{"compound": "Ta3NbSi2", "space_group": "Cmmm", "system": "(112) surface", "method": "PBEsol", "surface energy [J/m2]": 2.84}
{"compound": "VMo4GeB2", "space_group": "I4/mcm", "system": "(110) surface", "method": "r2SCAN", "surface energy [J/m2]": 3.00}